When silver metaborate [Cc, no. 9] is calculated with r2SCAN, the switching energy barrier ΔE (upper limit) is 69.9 meV per atom, the upper bound on the polar well depth is 69.9 meV per atom, the upper limit of the intrinsic coercive field is 170 MV/cm and the nonpolar reference energy per atom above the polar state is 69.9 meV per atom.

When interstitial Ca diffusion in zinc blende boron arsenide [F4̄3m, no. 216] (2+ charge state) is calculated with HSE06, the barrier to long-range migration in three dimensions is 2.40 eV.

When La₂Rh₄Ge₃Bi [P4̄m2, no. 115] is calculated with r2SCAN, the occupation n_4s per Ge atom is 1.4, the centre of gravity of the occupied Ge 4s states with respect to the Fermi energy is -9.06 eV, the occupation n_4p per Ge atom is 2.7, the centre of gravity of the occupied Ge 4p states with respect to the Fermi energy is -3.43 eV, the occupation n_6s per Bi atom is 1.6 and the centre of gravity of the occupied Bi 6s states with respect to the Fermi energy is -11.67 eV.

When the Al-O pair (Al_Ga–Oᵢ) in beta-gallium(III) oxide [C2/m, no. 12] is calculated with r2SCAN (remark: the host may rearrange around Al_Ga–O_i(+2)), the double donor level (2+/+) above Ev is -0.46 eV.